Simulation summary

| Formula | Theory | N-type doping limit below the conduction-band bottom [eV] | P-type doping limit above the valence-band top [eV] |
|---|---|---|---|
| pyrochlore Nd2Sn2O7 | the study of doping limits (r²SCAN, against HSE06's band edges) | 0.03 | 1.01 |